First-principles data

strontium zinc rhodium oxide Sr2ZnRhO5 (space group Cmc21); HSE06 hybrid DFT; sizes of the largest moments within atomic spheres (Rh) 0.55 μB; sizes of the largest moments within atomic spheres (O) 0.14 μB
Ca2Os2Ge2C (space group C2/m); r2SCAN meta-GGA; mean interband ε2 from 800 to 2500 nm 17
intermetallic La2MgRh3Sn4 (space group P-4m2); r2SCAN meta-GGA; colour CIELAB (L*) 73; colour CIELAB (a*) -3; colour CIELAB (b*) 7; colour CIELAB (C*) 8
FrMnF4·2H2O (space group C2/c); r2SCAN+U; field gradient Vzz (Fr) 11.7 ×10²¹ V/m²; field gradient's asymmetry (Fr) 0.42; field gradient Vzz (Mn) -4.79 ×10²¹ V/m²; field gradient's asymmetry (Mn) 0.08; quadrupole coupling size (Mn) 38.2 MHz; highest NQR line (Mn) 11.4 MHz
Zr2CTe (space group R3m); r2SCAN meta-GGA; states at Fermi level with spin-orbit coupling 0.18 per eV per atom
orthorhombic AgInS2; r2SCAN meta-GGA; largest Pockels coefficient 3.60 pm/V; largest n3r 60.1 pm/V; largest n3r over the permittivity along the field 6.23 pm/V
LiNbO3-type ZnSnO3 (space group R3c); DFT (PBEsol); volume 11 Å³/atom
La3SbS2 (space group Immm); r2SCAN+rVV10; width of hyperbolic range 0.00 eV; mean interband ε2 from 800 to 2500 nm 3.6
francium magnesium hydride Fr2MgH4 (space group I4/mmm); r2SCAN meta-GGA; mean electron mass 0.42 m_e
zirconium nickel antimonide ZrNi15Sb4 (space group P4/mmm); r2SCAN meta-GGA; theoretical band gap 0.0 eV
lead tin telluride PbSn3Te4 (space group Pm-3m); r2SCAN+SOC (remark: The undoped crystal's own electrons and holes change the coefficient by 10 μV/K or more up to 10¹⁹ per cm³ at 300 K, up to 10¹⁹ at 600 K and up to 10²⁰ at 900 K, and the second set's often at heavier doping and lower temperature too. Those values hang on the overlap, and on giving electrons and holes the same relaxation time. r2SCAN can close a real gap. HSE06 gives these bands no gap); undoped carriers of each sign (300 K) 5.8e+18 per cm³; undoped carriers of each sign (600 K) 1.4e+19 per cm³; undoped carriers of each sign (900 K) 3.1e+19 per cm³
PtP2S6 (space group R3); HSE06 hybrid DFT; theoretical least direct gap 2.22 eV; theoretical band gap with spin-orbit coupling 2.08 eV; theoretical least direct gap with spin-orbit coupling 2.19 eV